DFT results

LuBi2O4Br [P4/mmm] / DFT (r2SCAN) / vibrational free energy F_vib at T = 50 K: 46 meV atom⁻¹ / vibrational free energy F_vib at T = 100 K: 43 meV atom⁻¹ / vibrational free energy F_vib at T = 200 K: 26 meV atom⁻¹ / vibrational free energy F_vib at T = 298 K: 1 meV atom⁻¹ / vibrational free energy F_vib at T = 600 K: -116 meV atom⁻¹ / vibrational free energy F_vib at T = 1000 K: -330 meV atom⁻¹
GdSn2Zn [No. 129] / DFT (r2SCAN) / vibrational free energy F_vib at T = 50 K: 18 meV atom⁻¹ / vibrational free energy F_vib at T = 100 K: 11 meV atom⁻¹ / vibrational free energy F_vib at T = 200 K: -19 meV atom⁻¹ / vibrational free energy F_vib at T = 298 K: -60 meV atom⁻¹ / vibrational free energy F_vib at T = 600 K: -230 meV atom⁻¹ / vibrational free energy F_vib at T = 1000 K: -516 meV atom⁻¹
K2O8V3 [No. 100] / r²SCAN+U / vibrational free energy F_vib at T = 50 K: 67 meV atom⁻¹ / vibrational free energy F_vib at T = 100 K: 64 meV atom⁻¹ / vibrational free energy F_vib at T = 200 K: 51 meV atom⁻¹ / vibrational free energy F_vib at T = 298 K: 29 meV atom⁻¹ / vibrational free energy F_vib at T = 600 K: -72 meV atom⁻¹ / vibrational free energy F_vib at T = 1000 K: -260 meV atom⁻¹
NbFeAs [Pnma] / DFT (r2SCAN) / vibrational free energy F_vib at T = 50 K: 34 meV atom⁻¹ / vibrational free energy F_vib at T = 100 K: 31 meV atom⁻¹ / vibrational free energy F_vib at T = 200 K: 14 meV atom⁻¹ / vibrational free energy F_vib at T = 298 K: -13 meV atom⁻¹ / vibrational free energy F_vib at T = 600 K: -139 meV atom⁻¹ / vibrational free energy F_vib at T = 1000 K: -366 meV atom⁻¹
B2S6SnSr [No. 148] / DFT (r2SCAN) / vibrational free energy F_vib at T = 50 K: 54 meV atom⁻¹ / vibrational free energy F_vib at T = 100 K: 51 meV atom⁻¹ / vibrational free energy F_vib at T = 200 K: 35 meV atom⁻¹ / vibrational free energy F_vib at T = 298 K: 10 meV atom⁻¹ / vibrational free energy F_vib at T = 600 K: -104 meV atom⁻¹ / vibrational free energy F_vib at T = 1000 K: -310 meV atom⁻¹
Zr(SO4)2 (zirconium sulphate) [No. 62] / DFT (r2SCAN) / vibrational free energy F_vib at T = 50 K: 98 meV atom⁻¹ / vibrational free energy F_vib at T = 100 K: 96 meV atom⁻¹ / vibrational free energy F_vib at T = 200 K: 88 meV atom⁻¹ / vibrational free energy F_vib at T = 298 K: 75 meV atom⁻¹ / vibrational free energy F_vib at T = 600 K: 3 meV atom⁻¹ / vibrational free energy F_vib at T = 1000 K: -143 meV atom⁻¹
Ca6ZrO8 [Fm-3m] / DFT (r2SCAN) / vibrational free energy F_vib at T = 50 K: 58 meV atom⁻¹ / vibrational free energy F_vib at T = 100 K: 57 meV atom⁻¹ / vibrational free energy F_vib at T = 200 K: 48 meV atom⁻¹ / vibrational free energy F_vib at T = 298 K: 32 meV atom⁻¹ / vibrational free energy F_vib at T = 600 K: -56 meV atom⁻¹ / vibrational free energy F_vib at T = 1000 K: -229 meV atom⁻¹
CoNdSi3 [No. 107] / DFT (r2SCAN) / vibrational free energy F_vib at T = 50 K: 43 meV atom⁻¹ / vibrational free energy F_vib at T = 100 K: 41 meV atom⁻¹ / vibrational free energy F_vib at T = 200 K: 29 meV atom⁻¹ / vibrational free energy F_vib at T = 298 K: 6 meV atom⁻¹ / vibrational free energy F_vib at T = 600 K: -103 meV atom⁻¹ / vibrational free energy F_vib at T = 1000 K: -307 meV atom⁻¹
LuPt2Si2 [P4/nmm] / DFT (r2SCAN) / vibrational free energy F_vib at T = 50 K: 34 meV atom⁻¹ / vibrational free energy F_vib at T = 100 K: 29 meV atom⁻¹ / vibrational free energy F_vib at T = 200 K: 8 meV atom⁻¹ / vibrational free energy F_vib at T = 298 K: -23 meV atom⁻¹ / vibrational free energy F_vib at T = 600 K: -161 meV atom⁻¹ / vibrational free energy F_vib at T = 1000 K: -402 meV atom⁻¹
CoO6ScSr3 [No. 167] / r²SCAN+U / vibrational free energy F_vib at T = 50 K: 60 meV atom⁻¹ / vibrational free energy F_vib at T = 100 K: 59 meV atom⁻¹ / vibrational free energy F_vib at T = 200 K: 50 meV atom⁻¹ / vibrational free energy F_vib at T = 298 K: 33 meV atom⁻¹ / vibrational free energy F_vib at T = 600 K: -56 meV atom⁻¹ / vibrational free energy F_vib at T = 1000 K: -231 meV atom⁻¹
YRh2PtB [P4/mmm] / DFT (r2SCAN) / vibrational free energy F_vib at T = 50 K: 40 meV atom⁻¹ / vibrational free energy F_vib at T = 100 K: 36 meV atom⁻¹ / vibrational free energy F_vib at T = 200 K: 17 meV atom⁻¹ / vibrational free energy F_vib at T = 298 K: -11 meV atom⁻¹ / vibrational free energy F_vib at T = 600 K: -140 meV atom⁻¹ / vibrational free energy F_vib at T = 1000 K: -368 meV atom⁻¹
Pd2Te3 [No. 164] / r²SCAN+rVV10 / vibrational free energy F_vib at T = 50 K: 20 meV atom⁻¹ / vibrational free energy F_vib at T = 100 K: 13 meV atom⁻¹ / vibrational free energy F_vib at T = 200 K: -14 meV atom⁻¹ / vibrational free energy F_vib at T = 298 K: -53 meV atom⁻¹ / vibrational free energy F_vib at T = 600 K: -217 meV atom⁻¹ / vibrational free energy F_vib at T = 1000 K: -495 meV atom⁻¹